Computed values

Within r2SCAN, Ba7In4Ge9 (Fmm2) is found to have a per-atom electron population of the occupied Ge(4s) states of 1.5, a mean energy of the filled germanium 4s states measured from the Fermi level of -8.16 eV, a per-atom electron population of the occupied Ge(4p) states of 3.3 and a mean energy of the filled germanium 4p states measured from the Fermi level of -2.28 eV.

Within r2SCAN with independent particles and HSE06's gap, where absorption reaches 1 per μm, Bi2O2(TeO3) (No. 39) (gap: HSE06, wavelength: 633, thickness: 500) is found to have a photon energy at which the absorption coefficient reaches 1 μm⁻¹ of 3.77 eV.

Li4CrW2SbO12 (No. 1) was studied in r2SCAN+U, where its per-atom electron population of the occupied Sb(5p) states equals 1.0, its occupied Sb 5p band centre relative to the VBM equals -6.30 eV, its per-atom electron population of the occupied O(2p) states equals 5.0 and its occupied O 2p band centre relative to the VBM equals -3.42 eV.

Within r2SCAN, ScW2Ge (P-1) is found to have a V/N of 18 Å³ per atom.

Na4BiNp3S8 (R-3m) was studied in r2SCAN shifted to the HSE06 gap, where its calculated absorption onset relative to the band gap equals 0.02 eV, its threshold energy for direct absorption of 10 per micrometer equals 1.88 eV, its α at 589 nm (direct transitions only) equals 15 per μm and its ideal PCE at 0.5 μm absorber thickness (direct transitions only) equals 28.9 %.

Ba3Ca4H12BrCl (No. 107) was studied in HSE06, where its calculated band gap equals 1.3 eV.

HfMoWO8 (P3m1) was studied in r2SCAN+D3(BJ), where its heat of formation equals -2.6 eV atom⁻¹.

MnS6Br2 (C2/m) was studied in r2SCAN+rVV10, where its electron effective mass equals 0.81 m₀.